Computed values

At the r2SCAN level, CrNb4V2SiO20 in P2 shows a cell volume V of 360.6 Å³ and a number of atoms in the cell of 28.

At the PBE level, tetragonal Ni₁₂Ga₃Sn in P4/mmm shows a cell volume V (16 atoms) of 188.8 Å³.

At the LDA level, cubic In₃GaAs₄ in P4̄3m shows a cell volume V of 209.9 Å³, a number of formula units Z of 1 and a volume per atom of 26.24 Å³.

According to optB88-vdW, orthorhombic Zr₂VB₄ in Immm has a cell volume V (14 atoms) of 155.1 Å³ and a volume per atom of 11.08 Å³.

According to r2SCAN, Cr2Rh3Ir3 in Pmmm has a cell volume V (Z = 1) of 109.1 Å³ and a volume per atom of 13.64 Å³.

According to BLYP+U, tetragonal CaLa₂InS in P4/mmm has a cell volume V (5 atoms) of 170.1 Å³ and a volume per atom of 34.02 Å³.

According to optPBE-vdW, CoPd2In2 in P3m1 has a cell volume V of 92.42 Å³ and a number of formula units Z of 1.

At the PBEsol level, orthorhombic ScZr₂Ge in Cmcm shows a cell volume V (16 atoms) of 331.2 Å³.

According to CHGNet 0.3.0 (machine-learned potential), rhombohedral RbLaO₂ in R3̄m has a cell volume V (hexagonal axes) of 244.1 Å³ and a number of atoms in the cell of 12.

At the r2SCAN level, monoclinic In₆AlGa₃P₁₀ in C2 shows a cell volume V of 941.1 Å³ and a number of formula units Z of 2.

According to r2SCAN, tetragonal K₂AcReN₄ in I4̄ has a cell volume V (Z = 2) of 333.3 Å³.

According to PBEsol, trigonal CoZn₄O₅ in P3m1 has a cell volume V (20 atoms) of 229.1 Å³.

According to HSE03, Po in R-3m has a cell volume V (hexagonal axes, 3 atoms) of 109.3 Å³ and a volume per atom of 36.43 Å³.

At the PBE level, monoclinic Mg₂GeSnN₄ in Pc shows a cell volume V (16 atoms) of 211.1 Å³.

According to r²SCAN+rVV10, B1 lead monoselenide has a cell volume V of 231.4 Å³ and a number of formula units Z of 4.

According to PBEsol, trigonal SrZn₅P₄ in P3̄m1 has a cell volume V of 180.5 Å³ and a number of formula units Z of 1.

At the r2SCAN level, triclinic YLuB₂ in P1̄ shows a cell volume V (8 atoms) of 140.3 Å³ and a volume per atom of 17.54 Å³.

According to PBE, orthorhombic VReIrPt in Pmm2 has a cell volume V (Z = 1) of 57.65 Å³.

According to r2SCAN, orthorhombic GaAlN₂ in Pna2₁ has a cell volume V (16 atoms) of 174.4 Å³ and a volume per atom of 10.90 Å³.

At the PBEsol level, YSbTe in I4/mmm shows a cell volume V of 326.8 Å³ and a number of atoms in the cell of 12.

According to r2SCAN, RuTa2O7F in Cmmm has a cell volume V (22 atoms) of 257.6 Å³.

At the revPBE level, chalcopyrite silver aluminum disulfide shows a cell volume V of 356.3 Å³ and a number of formula units Z of 4.

According to r2SCAN, cubic Ba₄O₃ in P4̄3m has a cell volume V of 222.2 Å³, a number of formula units Z of 1 and a volume per atom of 31.75 Å³.

At the r2SCAN level, monoclinic TlScW₂O₈ in P2/c shows a cell volume V (24 atoms) of 327.1 Å³.

According to r2SCAN, orthorhombic TiCoZn in Cmcm has a cell volume V (12 atoms) of 159.7 Å³.

At the r2SCAN level, monoclinic CsCuHfS₃ in P2₁/m shows a cell volume V of 297.0 Å³, a number of formula units Z of 2 and a volume per atom of 24.75 Å³.

According to PBE, bcc arsenic has a cell volume V of 38.06 Å³ and a number of atoms in the cell of 2.

At the PET-OMAD-S (machine-learned potential) level, hexagonal SrAs in P6̄2m shows a cell volume V (12 atoms) of 358.7 Å³.

According to PBEsol, cubic MnN₂O₆ in Pa3̄ has a cell volume V (36 atoms) of 445.7 Å³ and a volume per atom of 12.38 Å³.

According to PBE, orthorhombic SiSSe in I2₁2₁2₁ has a cell volume V of 303.9 Å³ and a number of atoms in the cell of 12.

According to revPBE, cubic AgCu₂Sn in F4̄3m has a cell volume V of 270.7 Å³ and a number of atoms in the cell of 16.

According to r2SCAN, hexagonal Ti₄VN₅ in P6₃/mmc has a cell volume V (Z = 2) of 186.6 Å³ and a volume per atom of 9.330 Å³.